Calculated properties

Crystal; Symmetry; Method; D(EF) with spin-orbit interaction [per eV per atom]
tetragonal TaCo2Au; No. 123; r2SCAN; 0.35